[r2SCAN meta-GGA] PbPdF4 (I4/mcm): Froehlich coupling parameter of the electron polaron = 5.26, polaron binding energy E_pol (electron) = 175 meV, effective mass of the electron polaron = 6.6 m_e, Fröhlich α (holes) = 5.71, average longitudinal optical (LO) phonon energy = 31 meV
[r2SCAN meta-GGA] monoclinic calcium hexaborate (P21/c): Froehlich coupling parameter of the electron polaron = 2.45, polaron binding energy E_pol (electron) = 203 meV, effective mass of the electron polaron = 1.1 m_e, Fröhlich α (holes) = 11.4, average longitudinal optical (LO) phonon energy = 80 meV
[r2SCAN meta-GGA] orthorhombic yttrium orthoaluminate (Imma): Froehlich coupling parameter of the electron polaron = 2.57, polaron binding energy E_pol (electron) = 197 meV, effective mass of the electron polaron = 1.4 m_e, average longitudinal optical (LO) phonon energy = 74 meV
[r2SCAN+rVV10 and r2SCAN] monoclinic C4H8Cl2GeO2 (C2/c): Froehlich coupling parameter of the electron polaron = 4.46, polaron binding energy E_pol (electron) = 125 meV, Fröhlich α (holes) = 5.54, average longitudinal optical (LO) phonon energy = 26 meV
[r2SCAN meta-GGA] SrSO3 (P21/m): Froehlich coupling parameter of the electron polaron = 4.21, polaron binding energy E_pol (electron) = 199 meV, effective mass of the electron polaron = 3.0 m_e, Fröhlich α (holes) = 6.52, average longitudinal optical (LO) phonon energy = 45 meV
[r2SCAN meta-GGA] BeCdGe2P4 (I-4): Froehlich coupling parameter of the electron polaron = 0.129, polaron binding energy E_pol (electron) = 5.9 meV, effective mass of the electron polaron = 0.28 m_e, Fröhlich α (holes) = 0.149, binding energy E_pol of a hole polaron = 6.9 meV, polaron mass for holes = 0.35 m_e
[r2SCAN meta-GGA] monoclinic yttrium pyrogermanate (C2/m): Froehlich coupling parameter of the electron polaron = 2.99, polaron binding energy E_pol (electron) = 146 meV, effective mass of the electron polaron = 0.85 m_e, Fröhlich α (holes) = 9.66, average longitudinal optical (LO) phonon energy = 47 meV
[r2SCAN+rVV10 and r2SCAN] tetragonal CsNaTe (P4/nmm): Froehlich coupling parameter of the electron polaron = 1.80, polaron binding energy E_pol (electron) = 27 meV, effective mass of the electron polaron = 0.34 m_e, Fröhlich α (holes) = 4.03, binding energy E_pol of a hole polaron = 63 meV, polaron mass for holes = 3.8 m_e
[r2SCAN meta-GGA] tetragonal CaZnF4 (I41/amd): Froehlich coupling parameter of the electron polaron = 4.99, polaron binding energy E_pol (electron) = 235 meV, effective mass of the electron polaron = 2.5 m_e, Fröhlich α (holes) = 15.6, average longitudinal optical (LO) phonon energy = 44 meV
[r2SCAN+rVV10 and r2SCAN] InGaAlSb3 (Imm2): Froehlich coupling parameter of the electron polaron = 0.044, polaron binding energy E_pol (electron) = 1.1 meV, effective mass of the electron polaron = 0.055 m_e, Fröhlich α (holes) = 0.091, binding energy E_pol of a hole polaron = 2.4 meV, average longitudinal optical (LO) phonon energy = 26 meV
[r2SCAN+rVV10 and r2SCAN] triclinic stannous sulfate (P-1): Froehlich coupling parameter of the electron polaron = 3.59, polaron binding energy E_pol (electron) = 164 meV, effective mass of the electron polaron = 1.7 m_e, Fröhlich α (holes) = 4.70, binding energy E_pol of a hole polaron = 218 meV, polaron mass for holes = 4.5 m_e
[r2SCAN+rVV10 and r2SCAN] monoclinic Sr3Sn2As4 (P21/c): Froehlich coupling parameter of the electron polaron = 0.816, polaron binding energy E_pol (electron) = 18 meV, Fröhlich α (holes) = 0.872, binding energy E_pol of a hole polaron = 19 meV, polaron mass for holes = 0.81 m_e
[r2SCAN meta-GGA] triclinic Ca4TiN4 (P-1): Froehlich coupling parameter of the electron polaron = 1.27, polaron binding energy E_pol (electron) = 83 meV, effective mass of the electron polaron = 0.72 m_e, Fröhlich α (holes) = 2.38, binding energy E_pol of a hole polaron = 159 meV, polaron mass for holes = 3.3 m_e
[r2SCAN meta-GGA] trigonal Ca10(PO4)6Se (P-3): Froehlich coupling parameter of the electron polaron = 4.56, polaron binding energy E_pol (electron) = 223 meV, effective mass of the electron polaron = 2.9 m_e, Fröhlich α (holes) = 15.6, average longitudinal optical (LO) phonon energy = 46 meV
[r2SCAN meta-GGA] olivine-type NaHoGeO4: Froehlich coupling parameter of the electron polaron = 2.04, polaron binding energy E_pol (electron) = 132 meV, effective mass of the electron polaron = 0.64 m_e, Fröhlich α (holes) = 6.25, average longitudinal optical (LO) phonon energy = 63 meV
[r2SCAN meta-GGA] triclinic Ba8Bi4O17 (P1): Froehlich coupling parameter of the electron polaron = 2.91, polaron binding energy E_pol (electron) = 132 meV, Fröhlich α (holes) = 3.28, binding energy E_pol of a hole polaron = 150 meV, average longitudinal optical (LO) phonon energy = 44 meV